DFT results

formula  space group  theory  remark  result
Rb2PaB2O6  R-3m  r²SCAN  -  energy above hull (E_hull) 15 meV atom⁻¹; atomisation energy per atom 6.21 eV per atom; calculated density 5.13 g/cm^3; DFT+SOC formation energy -2.818 eV per atom
C22H27CoO6Ti  P1  r²SCAN+rVV10  -  energy above hull (E_hull) 217 meV atom⁻¹; atomisation energy per atom 4.85 eV per atom; calculated density 1.53 g/cm^3
RbGaH2P2O6  P63mc  r²SCAN  -  energy above hull (E_hull) 2 meV atom⁻¹; atomisation energy per atom 4.61 eV per atom; calculated density 3.39 g/cm^3
NdSrCsBr6  P-31c  r²SCAN+rVV10  4f levels left out  energy above hull (E_hull) 69 meV atom⁻¹; calculated density 3.67 g/cm^3
C18H20N2O6S2  C2  r²SCAN+rVV10  -  energy above hull (E_hull) 233 meV atom⁻¹; atomisation energy per atom 4.80 eV per atom; calculated density 1.56 g/cm^3
CuBiCsCl5  C2/c  r²SCAN+rVV10  -  energy above hull (E_hull) 61 meV atom⁻¹; atomisation energy per atom 3.11 eV per atom; calculated density 3.92 g/cm^3; DFT+SOC formation energy -1.307 eV per atom
Li3MnTi2Se6  P-1  r²SCAN  -  energy above hull (E_hull) 17 meV atom⁻¹; atomisation energy per atom 4.01 eV per atom; calculated density 4.63 g/cm^3
BiMgRaH  P3m1  r²SCAN+rVV10  -  energy above hull (E_hull) 0.0 meV atom⁻¹; atomisation energy per atom 2.85 eV per atom; calculated density 6.83 g/cm^3; DFT+SOC formation energy -0.744 eV per atom
NbCrCa2O6  I4/m  r²SCAN+U  -  energy above hull (E_hull) 27 meV atom⁻¹; calculated density 4.62 g/cm^3
C5H4N4O  C2/c  r²SCAN+rVV10  -  energy above hull (E_hull) 406 meV atom⁻¹; atomisation energy per atom 4.92 eV per atom; calculated density 1.68 g/cm^3
C12H11N3O7  P-1  r²SCAN+rVV10  -  energy above hull (E_hull) 479 meV atom⁻¹; atomisation energy per atom 4.81 eV per atom; calculated density 1.63 g/cm^3
C7H3NO5W  P21/c  r²SCAN+rVV10  -  energy above hull (E_hull) 441 meV atom⁻¹; atomisation energy per atom 5.68 eV per atom; calculated density 2.62 g/cm^3; DFT+SOC formation energy -0.470 eV per atom